- MoTe2 on PtSeTe: r2SCAN+rVV10 adhesion energy 15.65 meV Å⁻², interface spacing 3.866 angstrom, interfacial dipole -0.062 eV